Simulation summary

Formula, Symmetry, Functional, Remark, Result
GaAlP2, P3m1, DFT (PBEsol), -, unit cell volume 81.19 Å³; number of formula units Z 1
Pt2Br5ClI2, Cm, HSE06+D3(BJ), -, unit-cell volume 530.0 Å³; number of atoms in the cell 20
LN-type zinc metastannate, -, r2SCAN meta-GGA, -, unit cell volume (hexagonal axes) 337.2 Å³; number of formula units Z 6; volume per atom 11.24 Å³
Co6AlGe, P4/mmm, r2SCAN meta-GGA, -, volume of the unit cell 90.40 Å³; number of formula units Z 1; volume per atom 11.30 Å³
PtPdZn, I4mm, DFT-LDA, -, volume of the conventional unit cell (6 atoms) 82.20 Å³
potassium calcium zirconium selenide (K2CaZrSe4), P2/m, HSE06 hybrid DFT, -, volume of the unit cell (Z = 1) 225.0 Å³; volume per atom 28.13 Å³
magnesium zinc telluride (MgZnTe2), P3m1, PET-MAD-S 1.6 (machine-learned potential), -, cell volume 124.2 Å³; number of formula units Z 1
Sc2In2As3N, I4/mmm, DFT (PBEsol), -, unit cell volume 310.9 Å³; number of atoms in the cell 16
niobium molybdenum platinum germanide (NbMo2Pt2Ge6), Cm, r2SCAN meta-GGA, -, volume of the conventional unit cell (Z = 2) 349.9 Å³; volume per atom 15.90 Å³
lanthanum molybdenum oxide (La3MoO6), R-3, HISS, not the ground state, "volume of the unit cell (hexagonal axes, 60 atoms) 976.4 Å³"
Li-Ca-Ag-Cd compound Li2Ca4AgCd, R-3m, PET-MAD-S 1.6 (machine-learned potential), -, unit cell volume (hexagonal axes) 663.5 Å³; number of atoms in the cell 24
rubidium platinum sulfide (Rb2PtS2), Immm, r²SCAN+rVV10, -, unit cell volume (Z = 2) 257.8 Å³